DFT results

[r2SCAN meta-GGA] Zr2CoPdZn (P21/m): bulk modulus = 128 GPa
[r²SCAN+U] BaMn4O8 (I4/m): bulk modulus = 167 GPa
[r²SCAN+U] MgMnV4O12 (C2): bulk modulus = 57 GPa
[r2SCAN meta-GGA] Sc3Ni2Ga9 (Immm): bulk modulus = 98 GPa
[DFT (PBEsol)] V3B3C (Cmcm): bulk modulus = 295 GPa
[MACE-MPA-0 (machine-learned potential)] AuAgZn2 (Fm-3m): bulk modulus = 103 GPa
[r2SCAN meta-GGA] Ca2ScPt7P3 (I-4m2): bulk modulus = 162 GPa
[r2SCAN meta-GGA] CaZnTi2O6 (C2/c): bulk modulus = 88 GPa
[r2SCAN meta-GGA] K(HF)(H2PO4) (P21/c): bulk modulus = 20 GPa
[r²SCAN+rVV10] CrO2F2 (P21/c): bulk modulus = 21 GPa
[r²SCAN+U] Ca2Cu3Mn3Tc8O24 (Pm-3): bulk modulus = 217 GPa
[r2SCAN meta-GGA] CsAlO2 (Fd-3m): bulk modulus = 102 GPa
[r2SCAN meta-GGA] Y2Zn4Ga3Al (P-4m2): bulk modulus = 88 GPa
[r²SCAN+rVV10] GaAlGeSiAs2 (P3m1): bulk modulus = 78 GPa
[r2SCAN meta-GGA] Sc5Ag4Ga (P4/mmm): bulk modulus = 88 GPa
[r²SCAN+rVV10] KMgAlIrO6 (P312): bulk modulus = 64 GPa
[r2SCAN meta-GGA] Zr3Ni2IrAl3 (P-62m): bulk modulus = 154 GPa
[r2SCAN meta-GGA] orthorhombic AgSCN: bulk modulus = 19 GPa
[r2SCAN meta-GGA] SrPtSi (P213): bulk modulus = 87 GPa
[DFT (PBEsol)] Rh3CoGa2 (P2/m) (remark: doubtful: it relaxed to a cell whose proportions differ from the given one's by over 8%): bulk modulus = 222 GPa
[r2SCAN meta-GGA] BaSr2Ag6 (P6/mmm): bulk modulus = 40 GPa
[DFT (PBEsol)] CrFe5Al2 (I4/mmm): bulk modulus = 221 GPa
[r2SCAN meta-GGA] Sm9Fe8Ge12O48 (C2): bulk modulus = 140 GPa
[r2SCAN meta-GGA] LaGd3 (P63/mmc): bulk modulus = 34 GPa